Ag1 In1 Ni2 [#187]
functional: PET-OMat-S (machine-learned potential)
conventional cell volume (12 atoms): 199.7 Å³

Co1 Si1 Zr1 [#62]
functional: r2SCAN+rVV10
unit cell volume (12 atoms): 174.4 Å³
volume per atom: 14.53 Å³

Al4 La1 Sb5 [#156]
functional: r²SCAN
volume of the conventional unit cell: 1838 Å³
number of atoms in the cell: 60
volume per atom: 30.63 Å³

marcasite-type RuSb2
functional: r2SCANh
volume of the conventional unit cell: 127.4 Å³
number of atoms in the cell: 6

Ag2NiNpO6 [R-3]
functional: r2SCAN+U
volume of the unit cell (hexagonal axes): 364.5 Å³
number of atoms in the cell: 30

CdPb2Te3 [P-3m1]
functional: SevenNet-l3i5 (machine-learned potential)
cell volume V: 198.6 Å³
number of atoms in the cell: 6
volume per atom: 33.11 Å³

Na1 O2 Sc1 [#141]
functional: PBEsol
volume of the conventional unit cell (Z = 4): 179.9 Å³

Ag1 Sb1 Te1 [#14]
functional: r2SCAN+rVV10
volume of the unit cell: 333.5 Å³
number of formula units Z: 4

In1 N2 Sc1 [#12]
functional: PET-MAD-S 1.6+D3(BJ) (machine-learned potential)
volume of the unit cell: 377.9 Å³
number of formula units Z: 8

ferruccite (NaBF4) [#63]
functional: PBE
unit-cell volume: 303.1 Å³
number of atoms in the cell: 24

Fe3 Pt1 [#139]
functional: r²SCAN
unit cell volume (16 atoms): 210.4 Å³

hexagonal CdSe
functional: LDA
unit cell volume: 111.0 Å³
number of atoms in the cell: 4
volume per atom: 27.76 Å³